Simulation summary

* CuGeO3 (P-62m, no. 189), (11-20) slab: r2SCAN+U+rVV10 surface formation energy 0.30 J/m²
* Sc2TiNi2 (P4/mbm, no. 127): r2SCAN unscreened plasma energy of the conduction electrons 2.97 eV, first (lowest) plasmon energy 13.27 eV, localized surface plasmon resonance quality factor −ε_1/ε_2 at 633 nm 0.00, solar absorptance α_s (opaque) 42 %, visible light transmittance of a 10 nm film 22 %, hyperbolic bandwidth 0.00 eV
* stannite Cu2MnGeTe4: r2SCAN+rVV10 electric field gradient V_zz at Te 45.4 ×10²¹ V/m², tellurium electric field gradient (EFG) asymmetry parameter 0.04
* CaAu2Ga (Pnma, no. 62): r2SCAN plasma frequency ω_p 3.43 eV, rms band velocity at the Fermi level 5.93 ×10⁵ m/s, ρ_0λ product 26.6 ×10⁻¹⁶ Ω m², minimum unscreened plasma frequency 2.40 eV, Drude plasma energy (maximum over directions) 4.42 eV, resistivity × MFP along the best axis 17.2 ×10⁻¹⁶ Ω m²
* BaCaSi (Pnma): r2SCAN bandgap pressure coefficient α_P -47.7 meV/GPa, computed hydrostatic deformation potential of the gap (dE_g/dlnV) 1.58 eV, computed hydrostatic deformation potential of the lowest direct gap (dE/d ln V) 1.58 eV, incompressibility K 33.2 GPa
* Cs2GdHoSe4 (P-3m1, no. 164): r2SCAN+rVV10 DOS effective mass m_d* of the conduction band 1.0 m_0, effective DOS N_c (T = 300 K) 2.6e+19 cm⁻³, energy of the next same-spin conduction band above the lowest conduction band 0.02 eV, m_h* 0.97 m_0, DOS effective mass m*_DOS (holes) 2.9 m_0, effective density of states in the valence band at 300 K 1.2e+20 cm⁻³
* Ba2LaMg9 (R-3m): r2SCAN intensity reflection coefficient at 450 nm 59 %, intensity reflection coefficient at 550 nm 52 %, intensity reflection coefficient at 633 nm 62 %, intensity reflection coefficient at 650 nm 64 %
* Sr2Pd4CuGa3 (P-4m2): r2SCAN intensity reflection coefficient at 450 nm 49 %, intensity reflection coefficient at 550 nm 59 %, intensity reflection coefficient at 633 nm 66 %, intensity reflection coefficient at 650 nm 67 %
* La2NiOsO6 (R-3, no. 148): HSE06 computed E_g 1.73 eV
* WCo2Pt (I-4m2, no. 119), (100) slab, 7.3 Å slab: PBEsol net spin moment 0.40 Bohr magnetons per atom
* YSc4Pt5 (P4/mmm, no. 123): r2SCAN electric field gradient V_zz at Y -5.35 ×10²¹ V/m², yttrium electric field gradient (EFG) asymmetry parameter 0.00
* VCl2F (C2/m, no. 12): r2SCAN+U+rVV10 formation energy relative to the convex hull 0.0 meV atom⁻¹, density ρ 3.01 g/cc
* CsTl2BS3 (P2_1/m, no. 11): r2SCAN+rVV10 closest B–S contact distance 1.81 Å, closest Tl–S contact distance 2.99 Å, closest Cs–B contact distance 3.37 Å
* Ga2GeO5 (Cmcm, no. 63), O-site F, 8f position, fractional coordinates 0, 0.31, 0.59, synthesis conditions most favouring the defect: r2SCAN with HSE06 band edges defect formation energy ΔH_D,q (q = +1, E_F = E_V) -2.88 eV, defect formation energy ΔH_D,q (q = 0, E_F = E_V) 1.65 eV
* Ni2VBO6 (Pnma, no. 62): r2SCAN+U formation energy relative to the convex hull 6 meV atom⁻¹, density ρ 5.00 g/cc
* Zr3Ni6Al2 (Im-3m, no. 229): r2SCAN closest Ni–Al contact distance 2.41 Å, closest Zr–Ni contact distance 2.68 Å